Simulation summary

Task: estimate the r²SCAN result for Sr(BF4)3 [P63/m, #176].
Answer: theoretical density 2.62 g/cc

Q: What does r2SCAN+U give for SrBiFe3O7 [P21, #4]?
A: The theoretical density is 5.40 g/cc and the energy above the lowest-energy combination of other phases is 53 meV/atom.

Task: estimate the r²SCAN result for Ba3MgZn8 [P3m1, #156] (remark: elastically unstable).
Answer: theoretical density 5.64 g/cc

Q: What does r2SCAN+rVV10 give for amorphous Si50Al38B12 oxynitride with 32% N (remark: a learned potential made the glass)?
A: The density (d) is 2.785 g/cc, the E-modulus is 137.209 GPa, the avg. CN of cations is 3.992, the mean nearest-neighbour bond distance is 1.714 Å and the formation energy relative to the pure elements is -2.323 eV/atom.